| crystal | symmetry | functional | net moment [μB per atom] |
|---|---|---|---|
| HfS | P63/mmc | r²SCAN | 0.00 |
| Ti2O3F | No. 12 | r2SCAN+rVV10 | 0.00 |
| ZrSnSe2S2 | P-3m1 | r2SCAN+rVV10 | 0.00 |
| WOClF | Immm | r2SCAN+rVV10 | 0.00 |
| ordered W0.5Mo0.5F3 | No. 13 | r²SCAN | 0.00 |
| ordered In0.5Al0.5S | No. 140 | rev-vdW-DF2 | 0.00 |
| Na2TiSe2S | No. 59 | r2SCAN+rVV10 | 0.00 |
| YTiO2N | No. 9 | r²SCAN | 0.00 |
| LaBi2O4I | P4/mmm | r2SCAN+rVV10 | 0.00 |
| Sr2TiVO6 | No. 123 | r²SCAN | 0.10 |
| monoclinic Cu2SiS3 | Cc | r²SCAN | 0.00 |
| Li7Sn | Im-3m | r²SCAN | 0.11 |
| ThRu2B2 | Fddd | r²SCAN | 0.00 |
| ordered Hf0.5Zr1.5Sb | No. 115 | GGA-PBEsol | 0.00 |
| YAgS2 | No. 166 | r2SCAN+rVV10 | 0.00 |
| Ba2Pt2Ge | Fdd2 | GGA-PBE | 0.00 |
| KSnGeH | No. 160 | r²SCAN | 0.00 |
| Co4Be3 | No. 148 | r²SCAN | 0.54 |
| Li3La3Sb4 | No. 166 | r²SCAN | 0.00 |
| tetragonal perovskite RbTaO3 | No. 99 | r²SCAN | 0.00 |
| ScTiAl4 | No. 216 | r²SCAN | 0.15 |
| Y2Ti3MoO12 | P21 | r²SCAN | 0.00 |
| RuSe2O6 | No. 44 | r2SCAN+rVV10 | 0.00 |
| Ba3Ti3O6(BO3)2 | No. 189 | r²SCAN | 0.00 |